DFT results

With DFT-PBEsol, we obtain for SnNb₅ (space group Cmmm) a Debye temperature (elastic) of 312.2 K. With DFT-r2SCAN, we obtain for BiSc₆P₂S₃ (space group C2/m) a reflectivity for light of wavelength 450 nm of 34 %, a reflectivity for light of wavelength 550 nm of 33 %, a reflectivity for light of wavelength 633 nm of 32 % and a reflectivity for light of wavelength 650 nm of 31 %. With DFT-r2SCAN, we obtain for Sn₂Ag₃La₂ (space group C2/m) a stiffness coefficient c44 of 19.5 GPa, a stiffness coefficient c55 of 17.0 GPa, a stiffness coefficient c66 of 22.9 GPa, a stiffness coefficient c15 of 0.6 GPa, a stiffness coefficient c25 of -11.4 GPa and a stiffness coefficient c35 of -4.1 GPa. With r2SCAN+rVV10, we obtain for Ca₂PoI₂ (space group P3̄m1) a m_e* of 0.54 mₑ.